Cu3AgAl2 [No. 15] / r2SCAN meta-GGA / mean atomic volume: 13 Å³/atom
Tl3Sm2TbS6 [No. 12] / r2SCAN+rVV10 / mean atomic volume: 27 Å³/atom